Calculated properties

- Ba2Au5Ge (No. 44): r2SCAN worst-axis ρ0λ 65.5 ×10⁻¹⁶ Ω m²
- YIr3P2 (No. 12): r2SCAN worst-axis ρ0λ 103 ×10⁻¹⁶ Ω m²